Calculations on PdPtSn₄ [P4/mmm] with r2SCAN yield a N(E_F) including spin-orbit coupling of 0.32 per eV per atom.